r²SCAN run on AgIn₂O₆Sb (space group R3, rhombohedral) finished: mean Bader charge (Ag) = 0.65 e, mean Bader charge (In) = 1.99 e, mean Bader charge (Sb) = 2.99 e, mean Bader charge (O) = -1.27 e
r²SCAN run on Ca₂MgPd₃Sn₄ (space group P4̄m2, tetragonal) finished: mean Bader charge (Ca) = 1.43 e, mean Bader charge (Mg) = 1.51 e, mean Bader charge (Pd) = -1.04 e, mean Bader charge (Sn) = -0.32 e
r2SCAN+rVV10 run on BaSrMnTe3 (space group Cmcm) finished: mean Bader charge (Ba) = 1.44 e, mean Bader charge (Sr) = 1.46 e, mean Bader charge (Mn) = 0.87 e, mean Bader charge (Te) = -1.26 e
r2SCAN+rVV10 run on ordered Cs₀.₂₅Rb₀.₂₅Na₀.₅Br (space group P2/m, monoclinic) finished: mean Bader charge (Cs) = 0.81 e, mean Bader charge (Rb) = 0.83 e, mean Bader charge (Na) = 0.88 e, mean Bader charge (Br) = -0.85 e
r2SCAN+rVV10 run on Cs2BaIn2Br6 (space group C2/m) finished: mean Bader charge (Cs) = 0.85 e, mean Bader charge (Ba) = 1.56 e, mean Bader charge (In) = 0.64 e, mean Bader charge (Br) = -0.76 e
r²SCAN run on Mo₂V₆W (space group Fmmm, orthorhombic) finished: mean Bader charge (V) = 0.27 e, mean Bader charge (W) = -0.61 e, mean Bader charge (Mo) = -0.51 e
r²SCAN run on Al₂NiRh (space group Pmma, orthorhombic) finished: mean Bader charge (Ni) = -1.63 e, mean Bader charge (Rh) = -2.29 e, mean Bader charge (Al) = 1.96 e
r²SCAN run on Al₂C₂Nb₃Ti (space group P3m1, trigonal) finished: mean Bader charge (Ti) = 1.45 e, mean Bader charge (Nb) = 1.05 e, mean Bader charge (Al) = -0.41 e, mean Bader charge (C) = -1.88 e
r²SCAN run on BiHoNa₂S₄ (space group P2/m, monoclinic) finished: mean Bader charge (Na) = 0.87 e, mean Bader charge (Ho) = 1.97 e, mean Bader charge (Bi) = 1.39 e, mean Bader charge (S) = -1.28 e
r²SCAN run on GaIr₂Mn₂SiTi₂ (space group P4̄m2, tetragonal) finished: mean Bader charge (Ti) = 1.43 e, mean Bader charge (Mn) = 0.05 e, mean Bader charge (Ir) = -1.80 e, mean Bader charge (Ga) = 0.29 e, mean Bader charge (Si) = 0.34 e
r²SCAN run on C₂Ca₂F₂O₆Ra (space group Cmcm, orthorhombic) finished: mean Bader charge (Ra) = 1.75 e, mean Bader charge (Ca) = 1.66 e, mean Bader charge (C) = 2.33 e, mean Bader charge (O) = -1.34 e, mean Bader charge (F) = -0.85 e
r²SCAN run on AcCdIO6 (space group P312) finished: mean Bader charge (Cd) = 1.35 e, mean Bader charge (Ac) = 2.43 e, mean Bader charge (I) = 3.65 e, mean Bader charge (O) = -1.24 e
r²SCAN run on AuRh₄Y₅ (space group P4/mmm, tetragonal) finished: mean Bader charge (Y) = 1.63 e, mean Bader charge (Rh) = -1.67 e, mean Bader charge (Au) = -1.49 e
r2SCAN+rVV10 run on ClInPbS₂ (space group P2₁/m, monoclinic) finished: mean Bader charge (Pb) = 1.09 e, mean Bader charge (In) = 1.45 e, mean Bader charge (S) = -0.94 e, mean Bader charge (Cl) = -0.66 e
r2SCAN+U run on Am₃Cr₄LaO₁₂ (space group Pm, monoclinic) finished: mean Bader charge (La) = 2.14 e, mean Bader charge (Cr) = 1.86 e, mean Bader charge (Am) = 2.08 e, mean Bader charge (O) = -1.32 e
r²SCAN run on Co₆Y₁₂Zn (space group Im3̄, cubic) finished: mean Bader charge (Y) = 1.21 e, mean Bader charge (Co) = -1.82 e, mean Bader charge (Zn) = -2.21 e
r2SCAN+rVV10 run on C₁₂H₉CoO₄ (space group C2/c, monoclinic) finished: mean Bader charge (Co) = 0.81 e, mean Bader charge (H) = 0.21 e, mean Bader charge (C) = 0.19 e, mean Bader charge (O) = -1.25 e
r²SCAN run on CrTiV₁₄ (space group Cmmm, orthorhombic) finished: mean Bader charge (Ti) = 0.82 e, mean Bader charge (V) = -0.01 e, mean Bader charge (Cr) = -0.68 e
r2SCAN+rVV10 run on Br₅FRb₆ (space group C2/m, monoclinic) finished: mean Bader charge (Rb) = 0.84 e, mean Bader charge (Br) = -0.83 e, mean Bader charge (F) = -0.89 e
r²SCAN run on Mg₂ScZr₂ (space group I4/mmm, tetragonal) finished: mean Bader charge (Sc) = 1.08 e, mean Bader charge (Mg) = 0.73 e, mean Bader charge (Zr) = -1.27 e
r²SCAN run on CuGa₃Y₄ (space group P4/mmm, tetragonal) finished: mean Bader charge (Y) = 1.49 e, mean Bader charge (Cu) = -1.26 e, mean Bader charge (Ga) = -1.56 e
r²SCAN run on AsRh₃Y (space group I4mm, tetragonal) finished: mean Bader charge (Y) = 1.81 e, mean Bader charge (Rh) = -0.55 e, mean Bader charge (As) = -0.14 e
r²SCAN run on TaRu6Ga5 (space group Cmmm) finished: mean Bader charge (Ta) = 1.47 e, mean Bader charge (Ru) = -0.66 e, mean Bader charge (Ga) = 0.50 e
r²SCAN run on ordered K₁.₅Li₀.₅SeO₃ (space group P3̄m1, trigonal) finished: mean Bader charge (K) = 0.85 e, mean Bader charge (Li) = 0.94 e, mean Bader charge (Se) = 1.91 e, mean Bader charge (O) = -1.22 e